* sodium barium palladium hydride (NaBaPdH3) (P6_3/mmc, No. 194): derived from G0W0 from r2SCAN calculated absolute difference between the G0W0 band gap and 1.7 eV 0.96 eV
* rubidium thallium chloride (RbTlCl4) (I4_1/a, No. 88): DFT-PBE net magnetization 0.0 μB per atom
* barium cerium tantalum oxide (Ba2CeTaO6) (C2/m, No. 12): DFT-r2SCAN maximum on-site magnetic moment 0.93 μB, net magnetization 0.07 T, energetic preference for ferromagnetism over the lowest-lying alternative ordering 0.0 meV per magnetic atom
* CdC6 (P6/mmm), at 3 GPa: DFT-PBE atomic volume 14 Å³ per atom
* AlB2-type yttrium diboride, +2% uniaxial strain along [11-20], other dimensions held: DFT (LDA) lowest optical-branch frequency at the BZ center (negative for an imaginary mode) 354.3 cm-1
* HoPt2Ge (P63/mmc): DFT-PBE elastic shear modulus 50.2 GPa, Young's modulus E 134 GPa
* manganese cobalt phosphide (MnCo3P2) (Pmn2_1, No. 31): DFT-PBE maximum on-site magnetic moment 2.44 μB, net magnetization 0.70 T, absolute value of the spin polarization at EF 54 %, energetic preference for ferromagnetism over the lowest-lying alternative ordering 84 meV per magnetic atom
* La4Pt2Au (I-42d): r2SCAN, harmonic r2SCAN frequency of the lowest optical mode at Γ (negative values denote imaginary frequencies) -22 cm-1, highest Γ-point phonon frequency without LO-TO splitting (r2SCAN) 124 cm-1, lowest wavenumber of the cell-doubling phonons calculated with r2SCAN (negative if imaginary) -9 cm-1, r²SCAN minimum phonon frequency (negative if imaginary, otherwise set to 0) -22 cm-1, maximum phonon energy ħω_max (r²SCAN) 124 cm-1
* La2W3O12 (Pbcn): DFT-r2SCAN atomic volume 24 Å³ per atom
* cadmium(II) chromate (Cmcm, No. 63), temperature: 300: Boltzmann equation in PET-MAD, on a structure that the potential relaxed and DFT didn't relative coherence contribution to the lattice thermal conductivity at 300 K (BTE, machine-learned potential) 7 %, four-phonon scattering fraction for heat-carrying phonons at 300 K (BTE, MLIP) 17 %, phonon MFP at 50% of cumulative κL at 300 K from the Boltzmann transport equation with an MLIP 21.1 nm
* lithium strontium antimonide (LiSrSb) (Pnma, No. 62): DFT-r2SCAN (remark: without LO-TO splitting) maximum zone-center phonon frequency (no LO-TO splitting) 332 cm-1
* lanthanum yttrium scandium oxide (LaY2ScO6) (P-1, No. 2): DFT-PBE atomic volume 15 Å³ per atom